At the r²SCAN level, tetragonal HfTiMoCo (space group P4mm) (lattice fixed to that of HfTiMoPt) shows a softest optical mode frequency at q = 0 (negative if unstable) of 97.23 cm⁻¹.